Calculations on GaScN2 (P3m1, trigonal) with PET-MAD-S 1.6 (machine-learned potential) yield a conventional cell volume of 51.50 Å³ and a number of formula units Z of 1. With WC, we obtain for PbO (P213, cubic) a conventional cell volume of 151.4 Å³ and a number of formula units Z of 4. With PBEsol, we obtain for In2GaAlN4 (P3m1) a conventional cell volume of 105.2 Å³ and a number of formula units Z of 1. With rMS-RPBEl, we obtain for MnRh2Al3 (P4/mmm, tetragonal) a conventional cell volume of 80.09 Å³ and a number of atoms in the cell of 6. With HSEsol, we obtain for wurtzite-stannite Cu2MgSiS4 a conventional cell volume of 294.6 Å³, a number of atoms in the cell of 16 and a volume per atom of 18.41 Å³. Calculations on CdSbBr (P21/m, monoclinic) with optB88-vdW yield a conventional cell volume (6 atoms) of 194.7 Å³. Calculations on CsRbThPbS4 (P2/m, monoclinic) with mBEEF yield a conventional cell volume of 252.9 Å³, a number of formula units Z of 1 and a volume per atom of 31.61 Å³. Calculations on YScTa2O8 (P1) with PBEsol yield a conventional cell volume (Z = 1) of 135.8 Å³ and a volume per atom of 11.32 Å³. With MACE-MPA-0 (machine-learned potential), we obtain for TiAlV2C4 (C2/m, monoclinic) a conventional cell volume (Z = 2) of 150.4 Å³ and a volume per atom of 9.399 Å³. With PBEsol, we obtain for Sr2Ge (Fm-3m, cubic) a conventional cell volume (Z = 4) of 433.8 Å³. With SevenNet-0 (machine-learned potential), we obtain for Zr2AlC (Cmcm, orthorhombic) a conventional cell volume (16 atoms) of 281.5 Å³. With r²SCAN+rVV10, we obtain for Zr2AlSb2 (P1, triclinic) a conventional cell volume of 1734 Å³, a number of atoms in the cell of 80 and a volume per atom of 21.67 Å³. With PBEsol+D3(BJ), we obtain for BaSrNCl (R3m, rhombohedral) a conventional cell volume (hexagonal axes, 12 atoms) of 285.3 Å³. With PBEsol, we obtain for NbRuRhCo (Pmmm, orthorhombic) a conventional cell volume (Z = 1) of 53.53 Å³. Calculations on Na6MnSe4 (P63mc, hexagonal) with r²SCAN+rVV10 yield a conventional cell volume (Z = 2) of 536.1 Å³. Calculations on Rb3YAc2Te6 (C2/m, monoclinic) with r²SCAN+rVV10 yield a conventional cell volume of 982.1 Å³, a number of formula units Z of 2 and a volume per atom of 40.92 Å³. Calculations on CdGaBiSe (P3m1, trigonal) with r²SCAN+D4 yield a conventional cell volume of 120.2 Å³ and a number of atoms in the cell of 4. Calculations on Pb3HgSe2Te2 (P3m1, trigonal) with HSE12 yield a conventional cell volume (Z = 1) of 321.0 Å³ and a volume per atom of 40.13 Å³. Calculations on NaCuHg (P-6m2, hexagonal) with r2SCAN yield a conventional cell volume (Z = 1) of 61.93 Å³. With PBE, we obtain for Hf3Fe2Si3 (Cmcm) a conventional cell volume of 489.3 Å³ and a number of formula units Z of 4. Calculations on rock-salt VC (Fm-3m) with GFN1-xTB (tight binding) yield a conventional cell volume of 70.08 Å³ and a number of atoms in the cell of 8. With PBEsol, we obtain for CoB (Pnma, orthorhombic) a conventional cell volume of 60.14 Å³ and a number of formula units Z of 4. Calculations on Cd3Tl (R-3m, rhombohedral) with LAK yield a conventional cell volume (hexagonal axes) of 337.9 Å³, a number of atoms in the cell of 12 and a volume per atom of 28.16 Å³. Calculations on Si4Ge3C (P-43m, cubic) with LDA yield a conventional cell volume of 140.1 Å³, a number of formula units Z of 1 and a volume per atom of 17.51 Å³. Calculations on Ca3NbSn2O9 (P-3m1, trigonal) with MACE-MPA-0 (machine-learned potential) yield a conventional cell volume (Z = 1) of 202.8 Å³ and a volume per atom of 13.52 Å³. With LDA, we obtain for Zn5SSe4 (R3m) a conventional cell volume (hexagonal axes) of 646.3 Å³ and a number of formula units Z of 3. Calculations on Mg2SiO4 (P-3m1) with r2SCAN yield a conventional cell volume (14 atoms) of 145.2 Å³. Calculations on TaAs (I41md) with PBEsol yield a conventional cell volume (Z = 4) of 136.6 Å³. Calculations on Th2N2Te (I4/mmm, tetragonal) with PBEsol yield a conventional cell volume (10 atoms) of 212.8 Å³ and a volume per atom of 21.28 Å³. With r2SCAN, we obtain for Au5CuSn6 (P-31m) a conventional cell volume of 266.9 Å³, a number of formula units Z of 1 and a volume per atom of 22.24 Å³. Calculations on Y2Te3 (Fddd) with r2SCAN yield a conventional cell volume (80 atoms) of 2833 Å³. With PET-OMAD-S (machine-learned potential), we obtain for SnSbCl (P3m1, trigonal) (remark: doubtful: it relaxed to a cell whose proportions differ from the given one's by over 8%) a conventional cell volume of 84.89 Å³ and a number of atoms in the cell of 3.